Within r²SCAN, ErMg3 [No. 225] (remark: 4f levels left out) is found to have a calculated energy gap of 0.00 eV.
Heusler HfPd2Al was studied in WC, where its calculated energy gap equals 0.00 eV. In the lab, it shows a band gap of 0 eV (L2_1, a metal, no gap).
Na2PtH4 [No. 139] (ε_biax = +2% in the (001) plane, all other strains zero) was studied in HSE, where its calculated energy gap equals 3.27 eV.
Within r²SCAN, BaBi2 [No. 11] is found to have a calculated energy gap of 0.00 eV.
Within GW (G₀W₀@PBEsol), Li2ZrN2 [No. 164] (uniaxial strain ε = -1% along [11-20]) is found to have a calculated energy gap of 2.58 eV.
Cd2SSe [No. 166] (biaxial ε_∥ = +1.6%, (0001) plane) was studied in LAK, where its calculated energy gap equals 0.63 eV.
hcp Ag [No. 194] (biaxial ε_∥ = +0.5%, (0001) plane) was studied in r²SCAN, where its calculated energy gap equals 0.00 eV. Experimentally, unstrained Ag (phase not stated) has a band gap of 0 eV (a metal, no gap).
MgAs2O6 [No. 65] was studied in GGA-PBEsol, where its calculated energy gap equals 0.22 eV.